* NiTiP (Pnma, #62): PBEsol+DMFT electronic specific heat coefficient 5.505 mJ/(mol K²)
* Hf3Co4Al (R-3m): PBEsol+DMFT electronic specific heat coefficient 38.712 mJ/(mol K²)
* Bi$_2$SnMg (I$\bar{4}$2d, #122): r2SCAN+rVV10 C$_V$ at 50 K 49.2 J/(mol K), C$_V$ at 100 K 75.2 J/(mol K), C$_V$ at 200 K 91.6 J/(mol K), C$_V$ at 298 K 96.0 J/(mol K), C$_V$ at 600 K 98.8 J/(mol K), C$_V$ at 1000 K 99.6 J/(mol K)
* tetragonal palladium(II) oxide (PdO) (P4$_2$/mmc, #131): DFT (r2SCAN) entropy (298.15 K) 40.38 J/(mol K); vs experiment: standard entropy = 39.3 J/(mol K) (298 K)
* Mo2N (P-31m), on the lattice of Ta2N: PBEsol+DMFT electronic specific heat coefficient 6.270 mJ/(mol K²)
* In$_2$AgMg$_2$ (Amm2, #38): DFT (r2SCAN) distance to the convex hull 49 meV atom⁻¹, cohesive energy E$_c$ 2.32 eV atom⁻¹, density of states at the Fermi level 0.34 per eV per atom, bare Sommerfeld coefficient 4.05 mJ/(mol K²), crystal density 5.90 g/cm^3
* PdMoHf$_4$ (110) (P4/mmm, #123), 9.4 Å film: PBEsol+DMFT electronic specific heat coefficient 18.078 mJ/(mol K²)
* Hg$_2$K$_3$ (Immm, #71): DFT (r2SCAN) distance to the convex hull 20 meV atom⁻¹, cohesive energy E$_c$ 0.89 eV atom⁻¹, density of states at the Fermi level 0.62 per eV per atom, bare Sommerfeld coefficient 7.30 mJ/(mol K²), crystal density 4.11 g/cm^3, ΔH$_f$ (incl. SOC) -0.211 eV atom⁻¹
* La5Co2Te2 (Cmcm): r2SCAN+rVV10 distance to the convex hull 54 meV atom⁻¹, cohesive energy E$_c$ 4.81 eV atom⁻¹, density of states at the Fermi level 0.61 per eV per atom, bare Sommerfeld coefficient 12.96 mJ/(mol K²), crystal density 6.81 g/cm^3, ΔH$_f$ (incl. SOC) -0.796 eV atom⁻¹
* Ba2Mg6ZnIn (R-3m): DFT (r2SCAN) distance to the convex hull 75 meV atom⁻¹, cohesive energy E$_c$ 1.96 eV atom⁻¹, density of states at the Fermi level 0.46 per eV per atom, bare Sommerfeld coefficient 10.8 mJ/(mol K²), crystal density 3.33 g/cm^3
* Y2NiAg (Amm2): PBEsol+DMFT electronic specific heat coefficient 6.168 mJ/(mol K²)
* MoW$_4$TaN$_6$ (P$\bar{6}$m2, #187): PBEsol+DMFT electronic specific heat coefficient 14.15 mJ/(mol K²)
* SrP$_2$ (P2$_1$/c, #14): DFT (r2SCAN) C$_V$ at 50 K 21.6 J/(mol K), C$_V$ at 100 K 42.9 J/(mol K), C$_V$ at 200 K 61.2 J/(mol K), C$_V$ at 298 K 67.8 J/(mol K), C$_V$ at 600 K 72.9 J/(mol K), C$_V$ at 1000 K 74.1 J/(mol K)
* Ti$_2$S (P$\bar{3}$m1, #164): DFT (PBEsol) min. optical phonon freq. at Γ (imag. as negative) 179.8 cm-1, directionally averaged linear coefficient of thermal expansion (CTE) at 300 K 7.902 ppm/K, basal-plane linear expansion coefficient α$_⊥$ at 300 K 5.834 ppm/K, c-axis coefficient of thermal expansion (CTE) at 300 K 12.04 ppm/K, mode-averaged Grüneisen parameter at T = 300 K 1.324, isobaric heat capacity C$_p$ at T = 300 K 67.02 J/(mol K); vs experiment: Ti2S (η): linear thermal expansion coefficient = 10.5 10⁻⁶/K (293 K)
* PtSn (Pt → Ni substitution at 2 of 10 Pt sites): DFT (r2SCAN) ΔV/V on formation from the elements -6.04 %, heat of formation -0.594 eV/atom, energy above the convex hull of competing phases -0.0034 eV/atom
* In$_{24}$Sc$_7$SbS$_{48}$ (R3, #146), element: Sb: a learned potential, harmonic, on a structure that the potential relaxed and DFT didn't ω$_{upper}$/ω$_{lower}$ of the lowest phonon gap (MLIP, 1 if none) 1, ZPE (MLIP) 37.3 meV atom⁻¹, MLIP vibrational entropy S$_{vib}$ at 298 K 2456 J/(mol K), antimony phonon band centre from a machine-learned interatomic potential 111 cm-1, one-dimensional root-mean-square displacement of antimony at 298 K (MLIP) 0.107 Å